Formula; Space group; Functional; Result
tetragonal BaSeS2; P-421m; r²SCAN+rVV10 and r²SCAN; "highest longitudinal piezoelectric constant e 0.21 C/m2; largest longitudinal piezoelectric modulus d 3.1 pC/N; max. piezo charge constant d (shear mode) 7.5 pC/N; unsigned hydrostatic piezo coefficient dh 0.0 pC/N; largest longitudinal piezoelectric voltage constant 28.9 mV m/N; highest thickness coupling coefficient k_t² 0.5 %"
BaCaSn2O6; Pmn21; r²SCAN; "highest longitudinal piezoelectric constant e 0.50 C/m2; largest longitudinal piezoelectric modulus d 2.3 pC/N; max. piezo charge constant d (shear mode) 3.1 pC/N; unsigned hydrostatic piezo coefficient dh 1.1 pC/N; largest longitudinal piezoelectric voltage constant 16.0 mV m/N; highest thickness coupling coefficient k_t² 0.6 %"
rhombohedral Bi2CoAlO6; R3; r²SCAN+U; "highest longitudinal piezoelectric constant e 4.98 C/m2; largest longitudinal piezoelectric modulus d 30.7 pC/N; max. piezo charge constant d (shear mode) 57.0 pC/N; unsigned hydrostatic piezo coefficient dh 21.0 pC/N; largest longitudinal piezoelectric voltage constant 56.5 mV m/N; highest thickness coupling coefficient k_t² 24.1 %"
BaSrTi2N4; P4mm; r²SCAN; "highest longitudinal piezoelectric constant e 1.05 C/m2; largest longitudinal piezoelectric modulus d 10.0 pC/N; max. piezo charge constant d (shear mode) 11.9 pC/N; unsigned hydrostatic piezo coefficient dh 4.3 pC/N; largest longitudinal piezoelectric voltage constant 48.5 mV m/N; highest thickness coupling coefficient k_t² 3.8 %"
rhombohedral K3MnCrO8; R3m; r²SCAN; "highest longitudinal piezoelectric constant e 0.10 C/m2; unsigned hydrostatic piezo coefficient dh 2.1 pC/N; largest longitudinal piezoelectric voltage constant 24.8 mV m/N; highest thickness coupling coefficient k_t² 0.3 %; maximum squared thickness-shear coupling factor 0.2 %; largest effective e31 of a substrate-clamped film 0.09 C/m2"
Cu2ZnSnSeS3; P1; r²SCAN; "highest longitudinal piezoelectric constant e 0.20 C/m2; largest longitudinal piezoelectric modulus d 2.3 pC/N; max. piezo charge constant d (shear mode) 4.2 pC/N; unsigned hydrostatic piezo coefficient dh 0.5 pC/N; largest longitudinal piezoelectric voltage constant 20.3 mV m/N; highest thickness coupling coefficient k_t² 0.3 %"
tetragonal Ag2GaAlS4; I-4; r²SCAN; "highest longitudinal piezoelectric constant e 0.31 C/m2; largest longitudinal piezoelectric modulus d 6.1 pC/N; max. piezo charge constant d (shear mode) 13.7 pC/N; unsigned hydrostatic piezo coefficient dh 0.0 pC/N; largest longitudinal piezoelectric voltage constant 80.1 mV m/N; highest thickness coupling coefficient k_t² 1.2 %"
calcium monocarboaluminate (Ca4Al2(CO3)(OH)12·5H2O); -; r²SCAN+rVV10 and r²SCAN; "highest longitudinal piezoelectric constant e 0.09 C/m2; largest longitudinal piezoelectric modulus d 2.4 pC/N; unsigned hydrostatic piezo coefficient dh 1.8 pC/N; largest longitudinal piezoelectric voltage constant 46.9 mV m/N; highest thickness coupling coefficient k_t² 0.2 %; maximum squared thickness-shear coupling factor 0.7 %"
hexagonal La3AgSnSe7; P63; r²SCAN+rVV10 and r²SCAN; "highest longitudinal piezoelectric constant e 0.81 C/m2; largest longitudinal piezoelectric modulus d 20.4 pC/N; max. piezo charge constant d (shear mode) 24.7 pC/N; unsigned hydrostatic piezo coefficient dh 0.1 pC/N; largest longitudinal piezoelectric voltage constant 111 mV m/N; highest thickness coupling coefficient k_t² 4.7 %"
cubic Pr3Sb5O12; I-43m; r²SCAN; "highest longitudinal piezoelectric constant e 0.30 C/m2; largest longitudinal piezoelectric modulus d 3.9 pC/N; max. piezo charge constant d (shear mode) 6.8 pC/N; unsigned hydrostatic piezo coefficient dh 0.0 pC/N; largest longitudinal piezoelectric voltage constant 21.9 mV m/N; highest thickness coupling coefficient k_t² 0.4 %"
orthorhombic CsSmGeS4; P212121; r²SCAN+rVV10 and r²SCAN; "highest longitudinal piezoelectric constant e 0.01 C/m2; largest longitudinal piezoelectric modulus d 0.1 pC/N; max. piezo charge constant d (shear mode) 2.9 pC/N; unsigned hydrostatic piezo coefficient dh 0.0 pC/N; largest longitudinal piezoelectric voltage constant 0.9 mV m/N; highest thickness coupling coefficient k_t² 0.0 %"